When cubic CoAl₂O₄ (110) covered by cubic Ca (110) is calculated with r²SCAN+rVV10 (remark: this method failed a lab check: work of separation), the work of separation is 2.28 J/m².
We ran r²SCAN+rVV10 on F-43m SiC(111)B on Fm-3m ZrO2(111) and found that its work of separation is 2.63 J/m², its shortest distance across is 1.95 Å and its interface dipole is 1.83 eV.
When wolframite NiWO₄ (010) covered by orthorhombic ScAlO₃ (110) is calculated with r²SCAN+rVV10, the work of separation is 1.44 J/m², the shortest distance across is 1.99 Å and the interface dipole is 0.27 eV.
When tetragonal HfO₂ (001) covered by cubic RbI (100) is calculated with r²SCAN+rVV10, the work of separation is 0.419 J/m², the shortest distance across is 2.97 Å and the interface dipole is -1.46 eV.
We ran r²SCAN+rVV10 on cubic MgPd (100) covered by fcc Pt (100), coincidence cell 2 and found that its work of separation is 3.95 J/m², its shortest distance across is 2.54 Å and its contact potential is 2.67 eV.
When zinc-blende AlSb (110) covered by chalcopyrite AgAlTe₂ (110) is calculated with r²SCAN+rVV10, the work of separation is 1.11 J/m², the shortest distance across is 2.64 Å and the interface dipole is -0.0557 eV.
We ran r²SCAN+rVV10 on orthorhombic BaGeO₃ (001) covered by tetragonal Li₂CN₂ (101) and found that its work of separation is 0.71 J/m², its shortest distance across is 1.90 Å and its interface dipole is 1.02 eV.
We ran r²SCAN+rVV10 on rhombohedral KPrO₂ (101̄4) covered by cubic KCl (110) and found that its work of separation is 0.387 J/m², its shortest distance across is 2.76 Å and its interface dipole is 0.562 eV.
When tetragonal La₂O₂Te (103) covered by tetragonal WSi₂ (110), coincidence cell 3 is calculated with r²SCAN+rVV10 (remark: this method failed a lab check: work of separation), the work of separation is 1.39 J/m².
When an Ag (111)/ZrO₂ (101) (tetragonal zirconia type) stack is calculated with r²SCAN+rVV10 (remark: this method failed a lab check: a work of adhesion's change between two substrates), the work of separation is 0.67 J/m², the work of adhesion (at most twice the metal's surface energy) is 0.67 J/m² and the contact angle is 117 degrees. Experimentally, Ag on ZrO2 has a work of adhesion of 0.43 J/m² (liquid metal).
We ran r²SCAN+rVV10 on orthorhombic NiSi (011) covered by ZrSi2-type HfGe₂ (010), coincidence cell 4 and found that its work of separation is 2.71 J/m², its shortest distance across is 2.42 Å and its contact potential is -0.389 eV.
We ran r²SCAN+rVV10 on cubic RbI (100) covered by tetragonal Ti₅Te₄ (110) (remark: this method failed a lab check: work of separation) and found that its work of separation is 0.296 J/m².
When cubic ZrN (100) covered by cubic LaSe (100) is calculated with r²SCAN+rVV10, the work of separation is 0.989 J/m², the shortest distance across is 2.92 Å and the contact potential is 0.131 eV.
We ran r²SCAN+rVV10 on Amm2 BaTiO3(010) on F-43m GaN(110) and found that its work of separation is 1.28 J/m², its shortest distance across is 1.92 Å and its interface dipole is -1.37 eV.
When Co(0001) on B-ended TiB2(0001) (aluminium diboride structure) is calculated with r²SCAN+rVV10 (remark: this method failed its lab check), the work of separation is 4.96 J/m², the work of adhesion (at most twice the metal's surface energy) is 4.96 J/m² and the contact angle is 19 degrees.
When hexagonal Ti₂AlC (0001) covered by rhombohedral Bi (0001) is calculated with r²SCAN+rVV10, the work of separation is 2.52 J/m², the shortest distance across is 2.82 Å and the contact potential is -0.62 eV.
When R3m MoS2(0001) on P42/mnm GeO2(100), fit 2 is calculated with r²SCAN+rVV10, the work of separation is 0.307 J/m², the shortest distance across is 3.07 Å and the interface dipole is -0.282 eV.
When a CuAu (101)/Zr-ended aluminium diboride-type ZrB₂ (0001) stack is calculated with r²SCAN+rVV10, the work of separation is 3.95 J/m², the work of adhesion (at most twice the metal's surface energy) is 2.81 J/m², the contact angle is 0 degrees and the spacing is 2.29 Å.
We ran r²SCAN+rVV10 on cubic GaAs (111)B covered by tetragonal Ga₂Te₅ (100) and found that its work of separation is 0.872 J/m², its shortest distance across is 2.59 Å and its interface dipole is 0.146 eV.
We ran r²SCAN+rVV10 on antifluorite Na₂O (111) covered by hexagonal Cd (0001), coincidence cell 2 (remark: this method failed a lab check: work of separation) and found that its work of separation is 0.486 J/m².
We ran r²SCAN+rVV10 on hexagonal Hf₅Al₃N (101̄0) covered by tetragonal FePt (001) and found that its work of separation is 4.95 J/m², its shortest distance across is 2.49 Å and its contact potential is 0.45 eV.
We ran r²SCAN+rVV10 on cubic NiAl (110) covered by body-centered tetragonal In (101), coincidence cell 2 and found that its work of separation is 1.76 J/m², its shortest distance across is 2.63 Å and its contact potential is -0.855 eV.
When cubic CoSi (110) covered by CsCl-type SmRh (111), coincidence cell 3 is calculated with r²SCAN+rVV10, the work of separation is 3.61 J/m², the shortest distance across is 2.24 Å and the contact potential is -1.42 eV.
We ran r²SCAN+rVV10 on cubic InP (110) covered by orthorhombic ThS₂ (100) and found that its work of separation is 0.447 J/m² and its shortest distance across is 2.10 Å.